r2SCAN+rVV10 run on Ag4 Cd8 Y1 (I4/mmm) finished: modulus of rigidity (G) = 25 GPa, Young's modulus E = 67 GPa
r²SCAN run on Co5 V1 (Cmmm) finished: modulus of rigidity (G) = 105 GPa, Young's modulus E = 265 GPa, Poisson's ratio σ = 0.26, density ρ = 8.66 g/cm^3, bulk modulus (K) = 186 GPa, elastic anisotropy index Aᵁ = 1.6
r²SCAN run on Gd1 La4 O7 (Cm) finished: modulus of rigidity (G) = 35 GPa, Young's modulus E = 95 GPa
r2SCAN+U run on Ca7 Mn8 O48 Si17 (P1) finished: modulus of rigidity (G) = 55 GPa, Young's modulus E = 141 GPa
r²SCAN run on CaPtGa (Pnma) finished: modulus of rigidity (G) = 25 GPa, Young's modulus E = 70 GPa
r²SCAN run on Ba2 Pd9 Sr1 (R-3m) finished: modulus of rigidity (G) = 31.1 GPa, Young's modulus E = 84.3 GPa, Poisson's ratio σ = 0.35, density ρ = 9.11 g/cm^3, bulk modulus (K) = 95.7 GPa, elastic anisotropy index Aᵁ = 0.32
r²SCAN run on Y10RhCd3 (P63/mmc) finished: modulus of rigidity (G) = 25.5 GPa, Young's modulus E = 66.0 GPa, Poisson's ratio σ = 0.29, density ρ = 5.53 g/cm^3, bulk modulus (K) = 53.4 GPa, elastic anisotropy index Aᵁ = 0.28
r²SCAN run on Ni2 Si2 Sr1 (Cmcm) finished: modulus of rigidity (G) = 46.2 GPa, Young's modulus E = 114 GPa, Poisson's ratio σ = 0.23, density ρ = 4.82 g/cm^3, bulk modulus (K) = 63.8 GPa, elastic anisotropy index Aᵁ = 2.2